DFT results

HSEsol gives NiMo in Pmma, no. 51 a volume of the conventional unit cell of 49.73 Å³, a number of formula units Z of 2 and a volume per atom of 12.43 Å³. PET-MAD-S 1.6 (machine-learned potential) gives Ca2LuAgTe4 in P2/m a volume of the conventional unit cell of 240.6 Å³ and a number of atoms in the cell of 8. SevenNet-l3i5 (machine-learned potential) gives Mn3Pt in P-4m2 (remark: doubtful) a volume of the conventional unit cell of 49.51 Å³, a number of formula units Z of 1 and a volume per atom of 12.38 Å³. PBEsol gives AlMoO4 in Cmmm, no. 65 a volume of the conventional unit cell (12 atoms) of 118.1 Å³. r2SCAN+rVV10 gives HgCuAgSiS4 in Pc, no. 7 a volume of the conventional unit cell of 326.7 Å³ and a number of formula units Z of 2. rigid-ion Morse (force field) gives SrMg3O4 in Cmmm, no. 65 a volume of the conventional unit cell of 183.0 Å³ and a number of atoms in the cell of 16. WC predicts that CdRh7 in Fm-3m, no. 225 has a volume of the conventional unit cell of 455.3 Å³ and a number of formula units Z of 4. r2SCAN gives PaTh3C4 in Cmmm, no. 65 a volume of the conventional unit cell of 296.5 Å³, a number of atoms in the cell of 16 and a volume per atom of 18.53 Å³. PBEsol gives Cd2SSe in P3m1, no. 156 a volume of the conventional unit cell of 105.9 Å³ and a number of formula units Z of 1. r2SCAN predicts that Au2Ca4SrO8 in I4/mmm, no. 139 has a volume of the conventional unit cell of 408.0 Å³ and a number of formula units Z of 2. r2SCAN+rVV10 gives MoGe3P5 in P23 a volume of the conventional unit cell (72 atoms) of 1200 Å³. PBEsol gives AlYMg in P63/mmc, no. 194 a volume of the conventional unit cell (Z = 2) of 137.4 Å³. r2SCAN0 predicts that Cs2SiF6 in P-3m1, no. 164 has a volume of the conventional unit cell of 155.0 Å³, a number of atoms in the cell of 9 and a volume per atom of 17.22 Å³. LDA gives CrNb3Hf3N7 in Cm, no. 8 a volume of the conventional unit cell (28 atoms) of 294.1 Å³. MACE-MPA-0+D3(BJ) (machine-learned potential) predicts that YFBr2 in P63/mmc, no. 194 has a volume of the conventional unit cell (Z = 2) of 199.1 Å³. PBEsol predicts that Sn3S2Se in I4/mmm, no. 139 has a volume of the conventional unit cell of 293.8 Å³ and a number of formula units Z of 2. PBE predicts that DyFe3B in Imma has a volume of the conventional unit cell of 284.8 Å³ and a number of formula units Z of 4. r2SCAN gives RbAsCl3F in P1, no. 1 a volume of the conventional unit cell (Z = 1) of 179.7 Å³. r2SCAN predicts that KTaP2O8 in C2/m, no. 12 has a volume of the conventional unit cell of 360.2 Å³ and a number of formula units Z of 2. PBEsol gives Zn2CdBe2Se5 in R3m, no. 160 a volume of the conventional unit cell (hexagonal axes) of 634.5 Å³ and a number of atoms in the cell of 30. r2SCAN+rVV10 predicts that KTlSn2O6 in Fm-3m has a volume of the conventional unit cell of 529.6 Å³ and a number of formula units Z of 4. MACE-MPA-0 (machine-learned potential) predicts that CuPd2In in Fm-3m, no. 225 has a volume of the conventional unit cell (Z = 4) of 253.1 Å³. PET-OMat-S (machine-learned potential) predicts that BiTi2 in I4/mmm, no. 139 has a volume of the conventional unit cell (Z = 4) of 248.4 Å³ and a volume per atom of 20.70 Å³. r2SCAN predicts that Zr2Hf3Sc2 in C2/m, no. 12 has a volume of the conventional unit cell (14 atoms) of 321.7 Å³ and a volume per atom of 22.98 Å³. r2SCAN predicts that NiLaBaSbO6 in Cm, no. 8 has a volume of the conventional unit cell (Z = 2) of 260.8 Å³ and a volume per atom of 13.04 Å³. N12 predicts that SnCoBr6 in R-3, no. 148 has a volume of the conventional unit cell (hexagonal axes, 24 atoms) of 657.9 Å³. HSE06 predicts that PbTaF7 in P21/m has a volume of the conventional unit cell (18 atoms) of 251.5 Å³. HSE06 predicts that Li2PdC6 in R-3m has a volume of the conventional unit cell (hexagonal axes) of 418.5 Å³, a number of formula units Z of 3 and a volume per atom of 15.50 Å³. r2SCAN+D3(BJ) gives Ga2In2Al4Te3Se5 in Pm, no. 6 a volume of the conventional unit cell (16 atoms) of 452.9 Å³ and a volume per atom of 28.31 Å³. r2SCAN gives MgZr2H6 in P-3m1 a volume of the conventional unit cell of 80.91 Å³, a number of atoms in the cell of 9 and a volume per atom of 8.990 Å³. LDA predicts that Ti5Nb3 in Pm has a volume of the conventional unit cell (Z = 1) of 132.1 Å³. LDA predicts that LiRb2Sb in Cmcm, no. 63 has a volume of the conventional unit cell (Z = 4) of 576.9 Å³ and a volume per atom of 36.06 Å³.